G0W0+BSE predicts that Cl (C2/m) has a lowest direct exciton binding energy of 2.262 eV and an energy of the lowest optically active exciton of 3.910 eV.
HSE06+BSE gives HCl3 (P2_1/m) a lowest direct exciton binding energy of 2.801 eV and an energy of the lowest optically active exciton of 2.735 eV.
HSE06+BSE predicts that La2PbHfO6 (R3) (constrained to the La2PbTiO6 lattice) (remark: doubtful) has a lowest direct exciton binding energy of 0.530 eV, an energy of the lowest optically active exciton of 3.857 eV, an E_onset (α = 10 μm⁻¹) of 3.766 eV, a reflectance at 589 nm of 14.91 % and a RI at 589 nm of 2.258.
G0W0+BSE gives GeZrO3 (R3m) a lowest direct exciton binding energy of 0.605 eV, an energy of the lowest optically active exciton of 4.956 eV and a real part of the complex refractive index at 589 nm with excitonic effects of 2.175.
HSE06+BSE predicts that Si2CN4 (Aea2) (biaxially strained by +1% in the (001) plane, cell otherwise fixed) has a lowest direct exciton binding energy of 1.449 eV and a real part of the complex refractive index at 589 nm with excitonic effects of 1.881.
HSE06+BSE predicts that Be2BO3H (R-3c) (biaxially strained by -1.5% in the (0001) plane) has a lowest direct exciton binding energy of 1.421 eV, an energy of the lowest optically active exciton of 6.417 eV and a real part of the complex refractive index at 589 nm with excitonic effects of 1.667.
HSE06+BSE gives low quartz (SiO2) a lowest direct exciton binding energy of 1.247 eV and a real part of the complex refractive index at 589 nm with excitonic effects of 1.560. Experiment gives it an exciton binding energy of 0.6 eV (α-quartz, single crystal, approximate, absorption edge minus first exciton peak) and a refractive index of 1.553 (quartz, at 589.3 nm, 293 K).
G0W0+BSE predicts that CS2 (P4_2/mnm) has a lowest direct exciton binding energy of 2.198 eV, an energy of the lowest optically active exciton of 3.442 eV and a real part of the complex refractive index at 589 nm with excitonic effects of 1.898.
HSE06+BSE gives Li3TaO4 (C2/m) a lowest direct exciton binding energy of 1.065 eV and a real part of the complex refractive index at 589 nm with excitonic effects of 2.039.
HSE06+BSE predicts that GeS2 (I-42d) (+1.5% uniaxial deformation along [001]) has a lowest direct exciton binding energy of 0.587 eV, an energy of the lowest optically active exciton of 3.304 eV and a real part of the complex refractive index at 589 nm with excitonic effects of 2.568. In the lab, unstrained GeS2 (amorphous) shows a refractive index of 2.2 (at 589 nm).
HSE06+BSE predicts that NaGaS2 (P-3m1) has a lowest direct exciton binding energy of 0.392 eV.
HSE06+BSE predicts that KBaP (F-43m) has a lowest direct exciton binding energy of 0.410 eV.